Computed values

With DFT (r2SCAN), we obtain for Ce2RhN3 (Immm) a reflectance (450 nm) of 37 %, a reflectance (550 nm) of 36 %, a reflectance (633 nm) of 49 % and a reflectance (650 nm) of 49 %. With DFT (r2SCAN), we obtain for SrMgZrPt2 (I-4m2, no. 119) a reflectance (450 nm) of 38 %, a reflectance (550 nm) of 38 %, a reflectance (633 nm) of 48 % and a reflectance (650 nm) of 48 %. With DFT (r2SCAN), we obtain for MnNiZn (Imm2, no. 44) a reflectance (450 nm) of 51 %, a reflectance (550 nm) of 43 %, a reflectance (633 nm) of 45 % and a reflectance (650 nm) of 46 %. With DFT (r2SCAN), we obtain for Zr6IrSn2 (P-62m, no. 189) a reflectance (450 nm) of 47 %, a reflectance (550 nm) of 49 %, a reflectance (633 nm) of 54 % and a reflectance (650 nm) of 55 %. Calculations on CaZn3Sb3 (P6_3/m, no. 176) with r2SCAN+rVV10 yield a reflectance (450 nm) of 42 %, a reflectance (550 nm) of 37 %, a reflectance (633 nm) of 32 % and a reflectance (650 nm) of 31 %. Calculations on Nb6WMo5 (Immm, no. 71) with DFT (r2SCAN) yield a reflectance (450 nm) of 57 %, a reflectance (550 nm) of 53 %, a reflectance (633 nm) of 57 % and a reflectance (650 nm) of 59 %. Calculations on Pt5Cu7 (C222, no. 21) with DFT (r2SCAN) yield a reflectance (450 nm) of 61 %, a reflectance (550 nm) of 66 %, a reflectance (633 nm) of 69 % and a reflectance (650 nm) of 70 %. With DFT (r2SCAN), we obtain for LaNiPdP2 (P4/nmm) a reflectance (450 nm) of 42 %, a reflectance (550 nm) of 43 %, a reflectance (633 nm) of 48 % and a reflectance (650 nm) of 47 %.